DFT results

1. hexagonal Ge<sub>6</sub>HfMn<sub>6</sub> (P6/mmm, no. 191): DFT (r2SCAN) thermal expansion coefficient along the a axis at 300 K 13.8 ppm/K, axial thermal expansivity (1/b)(db/dT) at 300 K 13.8 ppm/K, coefficient of thermal expansion (CTE) in the c direction at 300 K 9.1 ppm/K